Computed values

FeInO₃ in #160 / r²SCAN / net magnetic moment: 0.00 μB/formula unit
KBiTi2O6 in Pmma / r²SCAN / magnetic moment: 0.00 μB/formula unit
AgCr₂F₇ in #62 / r²SCAN / net magnetic moment: 0.00 μB per formula unit
OsGa₂ in #70 / HSEsol / total magnetic moment per formula unit: 0.00 μB
Nb2Be3Si in Fmmm / r²SCAN / total magnetic moment: 0.00 μB per formula unit
PuPt₂Si₂ in #129 / HSE06 (remark: not the ground state) / net magnetic moment: 5.38 μB/formula unit
Bi4Ru2O11 in P-1 / r²SCAN / net magnetisation: 0.00 μB per formula unit
chromic chloride in #153 / PBE0 (remark: another spin order may be lower) / magnetic moment per formula unit: 3.0 μB
monoclinic TbHO₂ / PBEsol+SOC (remark: other calculations of this phase find no net moment) / magnetic moment per formula unit: 5.94 μB
HgZn₇Ta₈O₂₈ in #5 / r2SCANh / total magnetic moment per formula unit: 0.00 μB
clinoenstatite (magnesium metasilicate) / r²SCAN / net magnetic moment: 0.00 μB/formula unit
Tc₄Os₄CN in #187 / PBEsol / total spin moment: 0.00 μB per formula unit
In₂As₂Te₅ in #164 / r2SCAN+rVV10 / total magnetic moment: 0.00 μB per formula unit
Na₂CdGe in #194 / r²SCAN / net magnetisation: 0.00 μB per formula unit
cadmium metagermanate in #15 / HSE06 / magnetic moment per formula unit: 0.00 μB
CaYO₂(NO₂) in #35 / HSE06 / total spin moment per formula unit: 0.00 μB
LaMgAl₄ in #216 / r²SCAN / total spin moment: 0.00 μB/formula unit
MnFeNi in #107 / PBEsol / total spin moment per formula unit: 0.00 μB
K₂NaNbO₄ in #38 / r²SCAN / net moment: 0.00 μB/formula unit
RbAlGeO₄ in #9 / PBE / magnetic moment per formula unit: 0.00 μB
delafossite LaCuO₂ in #166 / r2SCAN+U / magnetic moment: 0.00 μB/formula unit
SnMn2S6 in P-3m1 / rVV10 (remark: another spin order may be lower) / net magnetic moment: 5.90 μB/formula unit
Er₂MoO₅ in #12 / r²SCAN (remark: 4f moments left out) / total magnetic moment per formula unit: 0.00 μB
Heusler Co2TiSn in Fm-3m / r2SCAN+D4 / total magnetic moment per formula unit: 2.0 μB
Heusler FeCo₂Ge in #225 / HISS / total spin moment per formula unit: 6.0 μB
silver chromium disulfide in #160 / PBEsol (remark: other calculations of this phase find no net moment) / total spin moment: 3.0 μB/formula unit
BiZr4Te3 in Pmmn / r²SCAN / total spin moment: 0.00 μB/formula unit
NbRhSb in #62 / r²SCAN / total magnetic moment per formula unit: 0.00 μB
pyrochlore Yb₂V₂O₇ / r²SCAN / magnetic moment per formula unit: 0.00 μB
potassium tetrahydridozincate in #62 / r²SCAN / net magnetic moment: 0.00 μB/formula unit
NbVPt₄ in #47 / r²SCAN / magnetic moment per formula unit: 0.00 μB
Hf10Ga3Sb3 in P-62m / r²SCAN / net moment: 0.00 μB/formula unit